Computed values

[DFT-r2SCAN] La2RhCu3Sb4 [#115]: calculated fundamental gap including spin–orbit effects = 0.00 eV
[DFT-r2SCAN] PdAu5Sn8 [#82]: calculated fundamental gap including spin–orbit effects = 0.00 eV
[DFT-r2SCAN] V6IrGa [Amm2]: calculated fundamental gap including spin–orbit effects = 0.00 eV
[DFT-r2SCAN] V14WRu [Cmmm]: calculated fundamental gap including spin–orbit effects = 0.00 eV